DFT results

Q: What does PET-OMat-S (machine-learned potential) give for In2AlGaB2N6 [P1]?
A: The bulk modulus is 151 GPa.

Task: estimate the r²SCAN+rVV10 result for tetragonal Fr1 Li1 Te1 [P4/nmm].
Answer: mean Bader charge on francium atoms 0.72 e, mean Bader charge on lithium atoms 0.88 e and mean Bader charge on tellurium atoms -1.60 e

Q: What does GGA-PBEsol give for tetragonal Ge4 Ir1 Pt1 [I4_1/amd]?
A: The mean density of states in a window of roughly ±0.4 eV centred on EF is 0.281 states/eV per atom, the Hill-averaged shear modulus GH is 24.41 GPa, the Hill Young's modulus EH is 69.39 GPa, the elastic tensor component C11 is 172.1 GPa, the elastic tensor component C12 is 132.4 GPa and the elastic tensor component C13 is 134.9 GPa.

Task: estimate the r²SCAN result for the (112) orthorhombic C1 Ca1 Ge1 Ru2 surface [Cmcm] (Ru termination above Ge).
Answer: surface energy γ 1.4 J/m2